Q: What does r2SCAN+rVV10 give for ZnIBr₂ [P1]?
A: The mean atoms-in-molecules (AIM) charge on Zn is 0.99 e, the mean atoms-in-molecules (AIM) charge on I is -0.01 e and the mean atoms-in-molecules (AIM) charge on Br is -0.49 e.

Q: What does r2SCAN give for AuZrY [P2₁/m]?
A: The mean atoms-in-molecules (AIM) charge on Y is 1.67 e, the mean atoms-in-molecules (AIM) charge on Zr is 0.56 e and the mean atoms-in-molecules (AIM) charge on Au is -2.23 e.

Q: What does r2SCAN give for Cd₂MgO₃ [Cmc2₁]?
A: The mean atoms-in-molecules (AIM) charge on Mg is 1.73 e, the mean atoms-in-molecules (AIM) charge on Cd is 1.20 e and the mean atoms-in-molecules (AIM) charge on O is -1.38 e.

Q: What does r2SCAN give for SrScP₂O₈ [C2/m]?
A: The mean atoms-in-molecules (AIM) charge on Sr is 1.71 e, the mean atoms-in-molecules (AIM) charge on Sc is 2.23 e, the mean atoms-in-molecules (AIM) charge on P is 3.89 e and the mean atoms-in-molecules (AIM) charge on O is -1.47 e.

Task: estimate the r2SCAN result for AlFe₂Y₂ [P4/mbm].
Answer: mean atoms-in-molecules (AIM) charge on Y 1.44 e, mean atoms-in-molecules (AIM) charge on Fe -1.18 e and mean atoms-in-molecules (AIM) charge on Al -0.52 e

Q: What does r2SCAN give for Al₄Fe₅Ti [P4/mmm]?
A: The mean atoms-in-molecules (AIM) charge on Ti is 1.32 e, the mean atoms-in-molecules (AIM) charge on Fe is -1.50 e and the mean atoms-in-molecules (AIM) charge on Al is 1.54 e.

Task: estimate the r2SCAN result for Ba2IrPtGe [P4/nmm].
Answer: mean atoms-in-molecules (AIM) charge on Ba 1.22 e, mean atoms-in-molecules (AIM) charge on Ir -0.82 e, mean atoms-in-molecules (AIM) charge on Pt -1.48 e and mean atoms-in-molecules (AIM) charge on Ge -0.13 e

Task: estimate the r2SCAN result for Sn₄IrRhSr₂ [Amm2].
Answer: mean atoms-in-molecules (AIM) charge on Sr 1.37 e, mean atoms-in-molecules (AIM) charge on Rh -1.12 e, mean atoms-in-molecules (AIM) charge on Ir -1.49 e and mean atoms-in-molecules (AIM) charge on Sn -0.03 e

Q: What does r2SCAN give for InAu₃Ag₄ [C2/m]?
A: The mean atoms-in-molecules (AIM) charge on Ag is 0.08 e, the mean atoms-in-molecules (AIM) charge on Au is -0.29 e and the mean atoms-in-molecules (AIM) charge on In is 0.57 e.

Task: estimate the r2SCAN+rVV10 result for YbSbI₆ [C2].
Answer: mean atoms-in-molecules (AIM) charge on Yb 1.75 e, mean atoms-in-molecules (AIM) charge on Sb 1.07 e and mean atoms-in-molecules (AIM) charge on I -0.47 e

Task: estimate the r2SCAN result for CoDy₂Ge₂ [C2/m].
Answer: mean atoms-in-molecules (AIM) charge on Dy 1.46 e, mean atoms-in-molecules (AIM) charge on Co -0.50 e and mean atoms-in-molecules (AIM) charge on Ge -1.21 e

Q: What does r2SCAN+U+rVV10 give for Tl4MnCl6 [P4/mnc]?
A: The mean atoms-in-molecules (AIM) charge on Tl is 0.73 e, the mean atoms-in-molecules (AIM) charge on Mn is 1.44 e and the mean atoms-in-molecules (AIM) charge on Cl is -0.73 e.

Task: estimate the r2SCAN result for Ga₃Au₃Sr [Pmmn].
Answer: mean atoms-in-molecules (AIM) charge on Sr 1.45 e, mean atoms-in-molecules (AIM) charge on Au -0.91 e and mean atoms-in-molecules (AIM) charge on Ga 0.43 e

Task: estimate the r2SCAN result for Co₄YSi₆ [I4̄2m].
Answer: mean atoms-in-molecules (AIM) charge on Y 1.71 e, mean atoms-in-molecules (AIM) charge on Co -0.81 e and mean atoms-in-molecules (AIM) charge on Si 0.25 e

Task: estimate the r2SCAN result for Ni₄Y₂Ge₃Sb [P4̄m2].
Answer: mean atoms-in-molecules (AIM) charge on Y 1.75 e, mean atoms-in-molecules (AIM) charge on Ni -0.52 e, mean atoms-in-molecules (AIM) charge on Ge -0.43 e and mean atoms-in-molecules (AIM) charge on Sb -0.12 e

Task: estimate the r2SCAN result for InZn₂Ti₅ [I4/mmm].
Answer: mean atoms-in-molecules (AIM) charge on Ti 0.73 e, mean atoms-in-molecules (AIM) charge on Zn -1.07 e and mean atoms-in-molecules (AIM) charge on In -1.53 e